ZnNiFeTi [F-43m, no. 216] was studied in r2SCAN, where its Ti 3d orbital occupancy per atom equals 3.1, its centre of gravity of the occupied Ti 3d states with respect to the Fermi energy equals -1.95 eV, its Fe 3d orbital occupancy per atom equals 7.0, its centre of gravity of the occupied Fe 3d states with respect to the Fermi energy equals -1.82 eV, its Ni 3d orbital occupancy per atom equals 8.8 and its centre of gravity of the occupied Ni 3d states with respect to the Fermi energy equals -2.26 eV.

Iron in an interstitial position in MoSr3O6 [R-3, no. 148] was studied in r²SCAN, against HSE06's band edges, where its depth ΔE of the deepest defect level from the closer of E_c and E_v equals 1.90 eV.

Within r²SCAN+rVV10, trigonal Se [P3121, no. 152] (+1.6% equibiaxial strain in (11-20)) is found to have an elastic strain energy of 2.365 meV atom⁻¹ and a mean in-plane stress (negative in compression) of 0.916 GPa.

Within HSE06 + spin-orbit coupling, electrons in tetragonal zircon BiVO4 [I41/amd] is found to have a Seebeck coefficient α for a doping density of 1e+18/cm³ at 600 K of -739 μV K⁻¹, a Seebeck coefficient α for a doping density of 1e+19/cm³ at 600 K of -541 μV K⁻¹, a Seebeck coefficient α for a doping density of 1e+20/cm³ at 600 K of -343 μV K⁻¹ and a Seebeck coefficient α for a doping density of 1e+21/cm³ at 600 K of -149 μV K⁻¹.

Cs2SbF5 [Cmcm, no. 63] was studied in r2SCAN, where its D_calc equals 4.698 g/cm^3, its average nearest-neighbor distance ⟨d_NN⟩ equals 2.295 angstrom, its a-axis lattice constant equals 6.643 angstrom, its b-axis lattice constant equals 14.33 angstrom, its unit cell dimension c equals 7.164 angstrom and its average distance between Cs and its 5 nearest neighbours equals 3.051 angstrom.

Ni2YbSi2 [I4/mmm, no. 139] (-0.75% equibiaxial strain in (100)) was studied in r2SCAN, where its cell volume per atom equals 14.5 Å³/atom.

RbPrSe2(0001) [R-3m] with a GeSb2Te4(0001) [R-3m] overlayer was studied in r²SCAN+rVV10 with HSE06 band edges (remark: 4f levels left out), where its valence band step from RbPrSe2 to GeSb2Te4 equals -0.160 eV and its conduction band step from RbPrSe2 to GeSb2Te4 equals -2.45 eV.

Within r²SCAN+rVV10, amorphous LaTiOx (La:Ti = 74:26) (remark: a learned potential made the glass; this method failed its lab check; its conductivities tend to be low) is found to have an Allen-Feldman thermal conductivity at 100 K of 0.416 W m-1 K-1, an Allen-Feldman thermal conductivity at 150 K of 0.555 W m-1 K-1, an Allen-Feldman thermal conductivity at 200 K of 0.650 W m-1 K-1, an Allen-Feldman thermal conductivity at 250 K of 0.714 W m-1 K-1, an Allen-Feldman thermal conductivity at 400 K of 0.810 W m-1 K-1 and an Allen-Feldman thermal conductivity at 500 K of 0.838 W m-1 K-1.